{"formula": "VCu2Te3S", "sg": "Cm", "xc": "rVV10", "DOS within ~0.4 eV of E_F [states/eV per atom]": 0.520, "maximum zone-centre vibrational frequency of the computational cell [cm^-1]": 433.9, "E_mix (ref. Cu2VS4 and Cu2VTe4, both P-42m) [meV per atom]": -14.40}
{"formula": "PbBa3Se4", "sg": "Pm-3m", "xc": "r2SCAN+rVV10", "D_calc [g/cm3]": 5.65, "formation energy with respect to competing phases [meV per atom]": 22, "atomisation energy per atom [eV per atom]": 4.51}
{"formula": "HfMg4Sc5", "sg": "P4/mmm", "xc": "DFT-r2SCAN", "mean atomic volume [A^3/atom]": 23}
{"formula": "AlGa2Ti3", "sg": "Cmmm", "xc": "DFT-r2SCAN", "abs(C_Q) for Al [MHz]": 10.0, "max. NQR freq. (Al) [MHz]": 3.00}
{"formula": "BeCd4S5", "sg": "I-4m2", "xc": "DFT-PBEsol", "heat of formation [eV per atom]": -0.7}
{"formula": "ZnRu6V5", "sg": "Cmmm", "xc": "DFT-r2SCAN", "shear modulus [GPa]": 110, "E [GPa]": 288, "Poisson's ratio ν": 0.31, "D_calc [g/cm3]": 9.63, "bulk modulus [GPa]": 255, "universal anisotropy factor A_U": 0.03}
{"formula": "Al2BaO4", "sg": "Ama2", "case": "holes", "xc": "HSE06 + spin-orbit coupling", "thermopower at 300 K for a doping level of 1e+18 cm⁻³ [μV K⁻¹]": 586, "thermopower at 300 K for a doping level of 1e+19 cm⁻³ [μV K⁻¹]": 388, "thermopower at 300 K for a doping level of 1e+20 cm⁻³ [μV K⁻¹]": 202, "thermopower at 300 K for a doping level of 1e+21 cm⁻³ [μV K⁻¹]": 82}
{"formula": "film of sodium(110) on orthorhombic perovskite-structured strontium hafnate (001)", "xc": "r2SCAN+rVV10", "interfacial distance [Å]": 1.69}